compound & space group & method & remark & magnetic moment [μB/formula unit] \\
\hline
AcBi₂NiReO₉ & P2₁ & r2SCAN+U & the magnetic order is undecided & 2.00 \\
BaCoNiP2 & I-4m2 & r2SCAN+rVV10 & other calculations of this phase find no net moment & 1.52 \\
Ni₃IrCo₄ & C222 & r2SCAN+rVV10 & another spin order may be lower & 10.43 \\
Sm₂InGe₂ & P4/mbm & DFT (r2SCAN) & 4f moments left out & 0.00 \\
GdCd₃ & P6₃/mmc & PBEsol+SOC & other calculations of this phase find no net moment & 7.20 \\
CaB4O6F2 & P-1 & DFT (r2SCAN) & - & 0.00 \\
BiCrF₆ & R-3 & DFT (PBEsol) & - & 3.00 \\
Ag3Co3CrO8 & R-3m & DFT (r2SCAN) & another spin order may be lower & 2.62 \\
Mo₄FeCoB₄ & P4/m & SCAN & another spin order may be lower & 3.48 \\
CoIrGa₂ & P4/mmm & DFT (r2SCAN) & - & 0.63 \\
Nb₃CrO₈ & Immm & DFT (PBE) & another spin order may be lower & 2.67 \\
TiAlSc₂O₆ & R32 & DFT (PBE) & another spin order may be lower & 1.0 \\
Ba₃Ru₂O₉ & R-3c & DFT (r2SCAN) & - & 4.00 \\
VSi7As8S8 & P1 & r2SCAN+rVV10 & the magnetic order is undecided & 1.00 \\
SrRhPb₃ & P-6m2 & DFT (PBEsol) & - & 0.00 \\
LuFe3Co2 & P6/mmm & DFT (r2SCAN) & - & 10.88 \\
Cs8Rb4TiPb5Sn3S4 & P1 & r2SCAN+rVV10 & - & 0.00 \\
CaCuO2 & P4/mmm & DFT (r2SCAN) & - & 0.00 \\
Pd₂Zn & Pnma & DFT (r2SCAN) & - & 0.00 \\
Pt₂AlSi & Pmn2₁ & DFT (r2SCAN) & - & 0.00 \\
Y₄RuPd & C2/c & DFT (r2SCAN) & - & 0.27 \\
YOBr & P4/nmm & HSE06+D3 & - & 0.00 \\
Ca7Cu16CoO32 & P1 & r2SCAN+U & the magnetic order is undecided & 3.00 \\
ZnPdScF₇ & P1 & DFT (r2SCAN) & - & 0.00 \\
Tm2O2S & P-3m1 & hybrid DFT (HSE06) & other calculations of this phase find no net moment & 4.0 \\
BaSb₂O₆ & P-31m & r2SCAN+rVV10 & - & 0.00 \\
SbFeO2S & Pmm2 & rev-vdW-DF2 & another spin order may be lower & 3.15 \\
Li₂HfO₃ & C2/c & r2SCAN+rVV10 & - & 0.00 \\
Ca₂C & P4/mmm & DFT (r2SCAN) & - & 0.00 \\
antiperovskite Co₃InN & - & DFT (LDA) & - & 2.04 \\
Mo₄ReS₉Te & Cm & HSE06+D3(BJ) & another spin order may be lower & 0.58 \\
Heusler DyPd₂In & - & DFT (r2SCAN) & 4f moments left out & 0.00 \\